Computed values

SevenNet-l3i5 (machine-learned potential) run on Tl₂PdHgF₆ (space group C2/m, no. 12) finished: unit cell volume (Z = 2) = 370.6 Å³
PET-OMAD-S (machine-learned potential) run on CuAu-ordered Ga2PAs (space group P-4m2) finished: unit cell volume (4 atoms) = 85.47 Å³, volume per atom = 21.37 Å³
DFT (PBEsol) run on Ta3V2W (space group Cmmm) finished: unit cell volume (12 atoms) = 189.6 Å³
DFT (PBEsol) run on CdZn₄O₅ (space group Immm, no. 71) finished: unit cell volume = 209.1 Å³, number of formula units Z = 2
DFT (PBEsol) run on SiTe₂ (silicon ditelluride) (space group I-42d, no. 122) finished: unit cell volume (12 atoms) = 385.9 Å³, volume per atom = 32.16 Å³
revPBE run on RbSb (space group P212121) finished: unit cell volume (Z = 8) = 765.1 Å³, volume per atom = 47.82 Å³
r2SCAN meta-GGA run on V₃Al (space group Pm-3m, no. 221) finished: unit cell volume (Z = 1) = 55.20 Å³
r2SCAN meta-GGA run on TiNb6MoC8 (space group Fm-3m) finished: unit cell volume (64 atoms) = 704.6 Å³, volume per atom = 11.01 Å³
r2SCAN meta-GGA run on VMo₂O₆ (space group P4₂/mnm, no. 136) finished: unit cell volume = 191.0 Å³, number of formula units Z = 2
PET-OMat-S (machine-learned potential) run on Mn3Fe6Co2Ni4 (space group P-1) finished: unit cell volume (Z = 1) = 162.3 Å³
MACE-MPA-0 (machine-learned potential) run on MnCo₃Pd (space group Imm2, no. 44) finished: unit cell volume (10 atoms) = 123.2 Å³
r2SCAN meta-GGA run on Ni₃Ga₂As (space group P-6m2, no. 187) finished: unit cell volume (6 atoms) = 83.58 Å³
r2SCAN+rVV10 run on AgSeO₃ (space group P2₁/m, no. 11) finished: unit cell volume = 140.6 Å³, number of atoms in the cell = 10
DFT (PBEsol) run on Cs₄Cd₃PbBr₁₂ (space group Im-3m, no. 229) finished: unit cell volume = 1388 Å³, number of formula units Z = 2
r2SCANh run on CsLuO₂ (space group I-42d, no. 122) finished: unit cell volume (16 atoms) = 361.1 Å³, volume per atom = 22.57 Å³
r2SCAN meta-GGA run on Ti₄Ga₃Ge₅ (space group I-4m2, no. 119) finished: unit cell volume = 382.3 Å³, number of formula units Z = 2
MACE-MPA-0 (machine-learned potential) run on Zr₂HfSiO₈ (space group Cmmm, no. 65) finished: unit cell volume (Z = 2) = 281.4 Å³
r2SCAN+D3(BJ) run on AlB₃N₂P₂ (space group P3m1, no. 156) finished: unit cell volume (Z = 1) = 86.69 Å³
r2SCANh run on anatase-type zirconia (space group I4₁/amd, no. 141) finished: unit cell volume = 171.2 Å³, number of atoms in the cell = 12, volume per atom = 14.27 Å³
DFT (PBE) run on K2Hf2O5 (space group Fddd) finished: unit cell volume (72 atoms) = 1445 Å³
r2SCAN meta-GGA run on LaRhHg (space group Cmcm, no. 63) finished: unit cell volume (Z = 4) = 282.5 Å³
PET-OMAD-S (machine-learned potential) run on Ga4P3N (space group P-43m) finished: unit cell volume = 140.8 Å³, number of formula units Z = 1
r2SCAN meta-GGA run on CdYSn₂ (space group P4/mmm, no. 123) finished: unit cell volume = 99.12 Å³, number of atoms in the cell = 4
SevenNet-0 (machine-learned potential) run on Ta₂O₅ (tantalum pentoxide) (space group I4/mmm, no. 139) finished: unit cell volume (Z = 2) = 270.0 Å³